When rhombohedral CaSeTe3Zn3 (R3m) (pressurized to 6 GPa) is calculated with DFT-PBEsol, the volume is 26.6 Å3/atom.
When orthorhombic Ag4AlCa (Cmmm) is calculated with DFT (r2SCAN), the volume is 20.1 Å3/atom.
When tetragonal AuNi2 (I4/mmm) is calculated with hybrid DFT (HSE06) (remark: doubtful: it relaxed to a cell whose proportions differ from the given one's by over 8%), the volume is 13.4 Å3/atom.
We ran DFT (r2SCAN) on La3Pt8Ga (R3m) and found that its volume is 19.7 Å3/atom.